Calculations on PdAu₄In (C2/m, No. 12) with DFT (r2SCAN) yield a second-order elastic constant C11 of 155 GPa, a second-order elastic constant C12 of 125 GPa, a second-order elastic constant C13 of 128 GPa, a second-order elastic constant C22 of 169 GPa, a second-order elastic constant C23 of 142 GPa and a second-order elastic constant C33 of 180 GPa. Calculations on Ba₃In₂Sb₄ (Pnnm, No. 58) with r²SCAN+rVV10 yield an effective hole mass along the crystallographic c axis of 0.16 m_0, a hole effective mass along the b axis of 0.42 m_0 and a m_h* along a of 2.2 m_0. Calculations on 1T-hafnium(IV) selenide (P3̄m1, No. 164) with r²SCAN+rVV10 yield a CBM effective mass of 0.52 m_0. Calculations on ZrCo₂Ge₂ (I4/mmm, No. 139) with DFT (r2SCAN) yield an average volume per atom of 14.6 Å3/atom.